| crystal | symmetry | case | functional | result |
|---|---|---|---|---|
| Mg2SnGeN4 | Pmn21 | Ni on Sn's site | r2SCAN with HSE06 band edges | ZPL position for hole capture by a center of charge -1 1.45 eV; Franck–Condon relaxation energy on hole trapping by the -1 charge state 0.30 eV; average phonon energy for hole capture in charge state -1 68 meV; lower limit of the Huang-Rhys parameter for hole capture at q = -1 4.4; classical barrier for nonradiative hole capture in charge state -1 1.10 eV; PL peak position for radiative hole capture by the -1 charge state 1.15 eV |
| Sn3WO6 | C2/c, No. 15 | - | r2SCAN and r2SCAN+rVV10 | static dielectric constant ε0 28.0 |